Computed values

According to r2SCAN meta-GGA, Sr2AgGaF8 (C2/m) has an electron Fröhlich parameter α_e of 5.19, an electron polaron binding energy E_p of 203 meV, an electron polaron mass of 2.9 m_e, an α_h of 14.7 and a mean longitudinal optical phonon energy of 36 meV.
According to r2SCAN+rVV10, K2BiScSe4 (P2/m) has a number of electrons in occupied 4p states per Se atom of 4.9 and a VBM-referenced center of mass of the occupied Se 4p partial DOS of -1.89 eV.
According to r2SCAN meta-GGA, Y2NiPd (Pmn21) has a magnitude of e²qQ/h at the Pd site of 116 MHz and a highest ν_NQR(Pd) of 33.4 MHz.
According to r2SCAN+rVV10, PrYCl3 (C2/m) has a heat of formation of -2.2 eV/atom.
At the DFT (PBEsol) level, B19 MoIr shows a lowest ω_opt(Γ) (< 0 if imaginary) of 110.9 cm⁻¹.
According to r2SCAN meta-GGA, RhPd2Be3 (P4/mmm) has a DOS at the Fermi level of 0.13 per eV per atom.
According to r2SCAN+rVV10, CsLiCl2 (P4/nmm) has an average QTAIM atomic volume of Cs of 36.9 Å3, an average QTAIM atomic volume of Li of 3.7 Å3 and an average QTAIM atomic volume of Cl of 34.3 Å3.
At the r2SCAN+U level, InV2O6 (P-1) shows a maximum integrated spin magnetization within an atomic sphere of 0.70 μB.
According to r2SCAN with HSE06's shift, In20.7Zn12.4Si5.4Al2.9O58.6 glass (remark: a learned potential made the glass) has a refractive index n at λ = 633 nm of 1.967.
At the r2SCAN+rVV10 level, Cs3LaNd2Se6 (C2/m) shows a hole effective mass along a of 0.65 m_e, a m_h* along b of 0.66 m_e and a m_h* (⊥ ab plane) of 3.5 m_e.
At the r2SCAN meta-GGA level, Sc2Ti3O9 (C2/c) shows a bulk modulus of 191 GPa.
According to r2SCAN meta-GGA, the (012) surface of MnCo3B4 (Pm) has a surface formation energy of 2.0 J/m2.
At the DFT (PBEsol) level, Ir2PtNi (I-4m2) (remark: without LO-TO splitting) shows a highest optical phonon frequency at Γ of 226 cm⁻¹.
According to DFT (PBEsol), WFeIr2 (P4/mmm) has an elastic stiffness c13 of 250.8 GPa, an elastic stiffness c33 of 585.0 GPa, an elastic stiffness c44 of 263.8 GPa, a Poisson's ratio ν_H in the Hill approximation of 0.244, a longitudinal sound velocity v_l (polycrystalline) of 5.832 km s⁻¹ and a S-wave velocity of the polycrystalline material of 3.395 km s⁻¹.
At the r2SCAN meta-GGA level, HgP2 (Pna21) (uniaxial [001] strain of +1.5%, laterally clamped) shows a strain-induced change in total energy of 1.482 meV atom⁻¹ and a uniaxial stress σ (positive in tension) of 1.368 GPa.
At the r2SCAN meta-GGA level, Ca2Pt4GeAs3 (P-4m2) shows a number of electrons in occupied 5d states per Pt atom of 9.0, a normalized first moment of the occupied Pt 5d projected density of states about E_F of -3.80 eV, a number of electrons in occupied 4s states per Ge atom of 1.6, a normalized first moment of the occupied Ge 4s projected density of states about E_F of -8.82 eV, a number of electrons in occupied 4p states per Ge atom of 2.9 and a normalized first moment of the occupied Ge 4p projected density of states about E_F of -3.88 eV.
At the r2SCAN+rVV10 level, Nb23Si4.4Ti2.1O70.5 glass (remark: a learned potential made the glass; the cells have voids) shows a volumetric mass density of 3.72 g cm⁻³.
According to r2SCAN+rVV10, Sn (100)/single-layer MoSSe (Se side down) has a work of separation without relaxation of 0.411 J/m2, a vertical distance between the monolayer and the surface of 3.38 angstrom, a contact work function of 4.22 eV and a ΔE_vac on adding the sheet of 1.00 eV.
At the r2SCAN meta-GGA level, Sr2AuSi2 (C2/m) shows a ⟨ε_2^inter⟩ (800–2500 nm) of 14.
According to r2SCAN meta-GGA, EuRu4B4 (I41/acd) has a minimum B–B interatomic distance of 1.81 angstrom, a closest Ru–B contact distance of 2.13 angstrom and a closest Eu–Ru contact distance of 2.93 angstrom.
At the DFT (PBEsol) level, Hg2Zn5Te7 (I-4m2) (remark: without LO-TO splitting) shows a highest optical phonon frequency at Γ of 193 cm⁻¹.
At the r2SCAN+rVV10 level, Mg2ZnTe3 (Cc) shows a bulk modulus of 42 GPa.
According to r2SCAN meta-GGA, SrZnAsO (P-3m1) (600 K) has a lattice thermal conductivity κ_L of an individual 100 nm crystallite along the a axis of 3.2 W/mK, a grain-interior phonon thermal conductivity parallel to b at 100 nm grain size of 3.2 W/mK and a phonon thermal conductivity in the c direction inside one 100 nm grain of 1.7 W/mK.
At the r2SCAN+rVV10 level, Ba2AmS6 (P42/nmc) shows a magnetic moment of 0.6 μB per atom.
According to r2SCAN meta-GGA, the (20-1) surface of Ca2O(SO4) (C2/m) (top layer 2 O, then S) has a perpendicular relaxation of the outermost oxygen atoms away from the slab's central plane of -0.13 angstrom.
According to HSE06 hybrid DFT, the (001) surface of Sr2GaTaO6 (I4/m) (ending in GaTaO4 over Sr2O2, from the bulk band edges) has a surface IP of 7.1 eV.
According to r2SCAN with HSE06 band edges, v_O in Nb2O2(SO4)3 (Pna21) (4a position (0.12, 0.65, 0.23), optimal growth conditions for forming this defect) has an energy of formation for net charge +2 with the electron chemical potential at the VBM of -3.63 eV, an energy of formation for net charge +1 with the electron chemical potential at the VBM of -1.04 eV and an energy of formation for net charge 0 with the electron chemical potential at the VBM of 2.59 eV.
At the r2SCAN meta-GGA level, ScHfZnAl (P4mm) shows a number of electrons in occupied 3p states per Al atom of 2.5 and a normalized first moment of the occupied Al 3p projected density of states about E_F of -2.92 eV.
At the r2SCAN meta-GGA level, Bi2Si2O7 (P-1) shows a crystal density of 6.58 g cm⁻³ and an E_coh of 5.32 eV/atom.
At the r2SCAN meta-GGA level, Cu2NiPS4 (I-4) shows a modulus of rigidity of 32.2 GPa, an elastic modulus (E) of 86.2 GPa, a Poisson ratio of 0.34, a crystal density of 4.22 g cm⁻³, a bulk modulus of 87.8 GPa and a universal elastic anisotropy (A_U) of 0.22.
At the r2SCAN meta-GGA level, Rh5Zn2SiB2 (P4/mbm) shows a reflectivity (450 nm) of 46 %, a reflectivity (550 nm) of 48 %, a reflectivity (633 nm) of 50 % and a reflectivity (650 nm) of 51 %.
According to r2SCAN+U, Mn2(SO4)3 (R-3) has a DOS effective mass m_d* of the conduction band of 22 m_e, a N_c at 300 K of 2.6e+21 cm⁻³, a splitting between the lowest CB and the next like-spin CB of 0.00 eV, an effective mass of holes of 25 m_e, a hole density-of-states effective mass of 22 m_e and a N_v at 300 K of 2.6e+21 cm⁻³.